Crystal & Space group & Functional & Remark & Result \\
\hline
D03 trimanganese silicide & - & DFT (r2SCAN) & - & phonon cutoff frequency 370 cm-1; mean vibrational frequency 247 cm-1; Debye temperature from the mean lattice vibrational frequency 473 K; width of the largest phonon bandgap 0 cm-1; phonon zero-point energy E_ZP 45.9 meV atom⁻¹; heat capacity per unit mass at constant volume and 298 K 0.457 J/(g K) \\
2H-caesium nickel fluoride & - & r²SCAN+U & - & phonon cutoff frequency 460 cm-1; mean vibrational frequency 222 cm-1; Debye temperature from the mean lattice vibrational frequency 427 K; width of the largest phonon bandgap 12 cm-1; phonon zero-point energy E_ZP 41.4 meV atom⁻¹; heat capacity per unit mass at constant volume and 298 K 0.445 J/(g K) \\
LaAgSnSe₃ & P2₁/m & r²SCAN+rVV10 & - & phonon cutoff frequency 190 cm-1; ω_LO,max at Γ 190 cm-1; mean vibrational frequency 105 cm-1; Debye temperature from the mean lattice vibrational frequency 201 K; width of the largest phonon bandgap 0 cm-1; phonon zero-point energy E_ZP 19.5 meV atom⁻¹ \\
MgFeTi₄O₁₀ & Amm2 & r²SCAN+U & - & phonon cutoff frequency 868 cm-1; ω_LO,max at Γ 863 cm-1; mean vibrational frequency 387 cm-1; Debye temperature from the mean lattice vibrational frequency 742 K; width of the largest phonon bandgap 0 cm-1; phonon zero-point energy E_ZP 71.9 meV atom⁻¹ \\
CuAu-ordered In₀.₅Ga₀.₅Sb & P4̄m2 & r²SCAN+rVV10 & may be too low, without LO-TO splitting & phonon cutoff frequency 216 cm-1 \\
cubic antiperovskite Sr₃BiN & - & r²SCAN+rVV10 & - & phonon cutoff frequency 414 cm-1; ω_LO,max at Γ 345 cm-1; mean vibrational frequency 145 cm-1; Debye temperature from the mean lattice vibrational frequency 278 K; width of the largest phonon bandgap 25 cm-1; phonon zero-point energy E_ZP 26.9 meV atom⁻¹ \\
LiCuO & I4/mmm & DFT (r2SCAN) & - & phonon cutoff frequency 676 cm-1; ω_LO,max at Γ 654 cm-1; mean vibrational frequency 344 cm-1; Debye temperature from the mean lattice vibrational frequency 660 K; width of the largest phonon bandgap 29 cm-1; phonon zero-point energy E_ZP 64.0 meV atom⁻¹ \\
Nd₃Sb₅O₁₂ & I4̄3m & DFT (r2SCAN) & - & phonon cutoff frequency 705 cm-1; ω_LO,max at Γ 694 cm-1; mean vibrational frequency 299 cm-1; Debye temperature from the mean lattice vibrational frequency 574 K; width of the largest phonon bandgap 20 cm-1; phonon zero-point energy E_ZP 55.6 meV atom⁻¹ \\